First-principles data

We ran HSE06 hybrid DFT on the (20-1) surface of Ba2UO2(PO4)2 (space group C2/m) (ending in Ba over O, from the bulk band edges) and found that its surface electron affinity χ is 2.15 eV.
When the (131) surface of Ba5SrO6 (space group C2/m) (Ba5SrO6-terminated, with Ba5SrO6 beneath, from the bulk band edges) is calculated with r2SCAN meta-GGA, the surface electron affinity χ is 0.87 eV.
When the (11-20) surface of CdGa2HfO6 (space group P-3m1) (3.4 Å film) is calculated with r2SCAN meta-GGA, the surface electron affinity χ is 3.90 eV.
We ran HSE12s on a (110)-oriented slab of zirconia (about 7 Å thick, with Se for the outermost O) and found that its electron affinity χ is 4.62 eV.